Simulation summary

CaAl4O7 in Pmn21 by r²SCAN -> main Raman peak position 230 cm-1, percentage contribution of the strongest mode to the total integrated Raman intensity 20, Raman efficiency dS/dΩ of the most intense line 20 ×10⁻⁹ per cm per sr, total Raman scattering efficiency S 100 ×10⁻⁹ per cm per sr, directionally averaged high-frequency permittivity 2.62
Bi2MgTiO6 in R3 by r²SCAN -> main Raman peak position 164 cm-1, percentage contribution of the strongest mode to the total integrated Raman intensity 20, Raman efficiency dS/dΩ of the most intense line 670 ×10⁻⁹ per cm per sr, total Raman scattering efficiency S 3400 ×10⁻⁹ per cm per sr, directionally averaged high-frequency permittivity 5.77
Cu3VTe3Se in R3m, No. 160 by r²SCAN -> main Raman peak position 183 cm-1, percentage contribution of the strongest mode to the total integrated Raman intensity 58, Raman efficiency dS/dΩ of the most intense line 15000 ×10⁻⁹ per cm per sr, total Raman scattering efficiency S 26000 ×10⁻⁹ per cm per sr, directionally averaged high-frequency permittivity 9.57
ammonium beryllium borate fluoride in R3, No. 146 by r2SCAN+rVV10 and r2SCAN -> main Raman peak position 3298 cm-1, percentage contribution of the strongest mode to the total integrated Raman intensity 28, Raman efficiency dS/dΩ of the most intense line 27 ×10⁻⁹ per cm per sr, total Raman scattering efficiency S 96 ×10⁻⁹ per cm per sr, directionally averaged high-frequency permittivity 2.23
AgAlSeS in I212121, No. 24 by r²SCAN -> main Raman peak position 266 cm-1, percentage contribution of the strongest mode to the total integrated Raman intensity 33, Raman efficiency dS/dΩ of the most intense line 480 ×10⁻⁹ per cm per sr, total Raman scattering efficiency S 1500 ×10⁻⁹ per cm per sr, directionally averaged high-frequency permittivity 5.69
HoHSe in P-6m2 by r²SCAN -> main Raman peak position 166 cm-1, directionally averaged high-frequency permittivity 7.87
Mg2Cd3Se5 (magnesium cadmium selenide) in I-4m2, No. 119 by r2SCAN+rVV10 and r2SCAN -> main Raman peak position 60 cm-1, percentage contribution of the strongest mode to the total integrated Raman intensity 70, Raman efficiency dS/dΩ of the most intense line 410 ×10⁻⁹ per cm per sr, total Raman scattering efficiency S 580 ×10⁻⁹ per cm per sr, directionally averaged high-frequency permittivity 5.41
defect chalcopyrite mercury gallium telluride by r2SCAN+rVV10 and r2SCAN -> main Raman peak position 104 cm-1, percentage contribution of the strongest mode to the total integrated Raman intensity 62, Raman efficiency dS/dΩ of the most intense line 15000 ×10⁻⁹ per cm per sr, total Raman scattering efficiency S 23000 ×10⁻⁹ per cm per sr, directionally averaged high-frequency permittivity 10.01